formula  symmetry  functional  result
CaYb(CN2)Br2  Cm  DFT (r2SCAN)  energy above hull 6 meV/atom; cohesive energy 4.96 eV/atom; density 4.90 g/cm³; formation energy with spin-orbit coupling -1.521 eV/atom
BaBi(SeO3)2Cl  Cmc21  DFT (r2SCAN)  energy above hull 0.0 meV/atom; cohesive energy 4.08 eV/atom; density 5.72 g/cm³; formation energy with spin-orbit coupling -1.511 eV/atom
BaCdB2O5  C2, monoclinic  DFT (r2SCAN)  energy above hull 26 meV/atom; cohesive energy 5.81 eV/atom; density 4.69 g/cm³
silver molybdenum fluoride (AgMoF6)  P-1, triclinic  r²SCAN+U  energy above hull 0.0 meV/atom; density 4.26 g/cm³
silver indium tin selenide (AgInSnSe4)  I-4, tetragonal  r²SCAN+rVV10  energy above hull 6 meV/atom; cohesive energy 3.34 eV/atom; density 5.61 g/cm³; formation energy with spin-orbit coupling -0.467 eV/atom
cesium thallium vanadium fluoride (Cs2TlV3F12)  P-1, triclinic  r²SCAN+U  energy above hull 0.0 meV/atom; density 4.57 g/cm³; formation energy with spin-orbit coupling -3.084 eV/atom
Cs3HTe  Pm-3m, cubic  r²SCAN+rVV10  energy above hull 12 meV/atom; cohesive energy 2.33 eV/atom; density 4.45 g/cm³; formation energy with spin-orbit coupling -0.895 eV/atom
Na4Ce3YS8  R-3m  DFT (r2SCAN)  energy above hull 5 meV/atom; cohesive energy 4.85 eV/atom; density 3.66 g/cm³
Na2TlLaI6  R3  r²SCAN+rVV10  energy above hull 58 meV/atom; cohesive energy 3.15 eV/atom; density 4.58 g/cm³; formation energy with spin-orbit coupling -1.364 eV/atom
yttrium osmium oxide (Y3OsO7)  C222_1, orthorhombic  DFT (r2SCAN)  energy above hull 0.0 meV/atom; cohesive energy 6.73 eV/atom; density 6.62 g/cm³; formation energy with spin-orbit coupling -3.065 eV/atom
sodium lithium copper fluoride (Na2LiCuF6)  P2_1/c, monoclinic  DFT (r2SCAN)  energy above hull 0.0 meV/atom; cohesive energy 3.86 eV/atom; density 3.57 g/cm³
Pb2Cu7(AsO4)6  P-1  DFT (r2SCAN)  energy above hull 0.0 meV/atom; cohesive energy 4.20 eV/atom; density 5.77 g/cm³; formation energy with spin-orbit coupling -1.152 eV/atom